Simulation summary

r²SCAN gives La$_3$Ag$_2$Zn$_7$ [R$\bar{3}$m] a cell volume V (hexagonal axes, Z = 3) of 722.2 Å³.

r²SCAN predicts that MgCdZn$_3$Te$_5$ [Cm] has a cell volume V of 616.6 Å³ and a number of formula units Z of 2.

r2SCAN+rVV10 gives PbPa$_2$Se$_6$ [P$\bar{3}$1m] a cell volume V of 280.3 Å³ and a number of atoms in the cell of 9.

SevenNet-l3i5 (machine-learned potential) gives Li$_2$NiAlO$_4$ [C2/m] a cell volume V (Z = 2) of 135.0 Å³.

GGA-PBEsol gives Ga$_2$AlN$_3$ [P3m1] a cell volume V (6 atoms) of 66.41 Å³.

r²SCAN gives Mg$_2$Ir$_2$In [Immm] a cell volume V (10 atoms) of 180.5 Å³.

r2SCAN+SOC gives CsTlCuAgBr$_3$Cl [P1] a cell volume V of 277.3 Å³, a number of formula units Z of 1 and a volume per atom of 34.66 Å³.

r²SCAN gives DyNi2B2C [I4/mmm] a cell volume V (Z = 2) of 128.4 Å³ and a volume per atom of 10.70 Å³.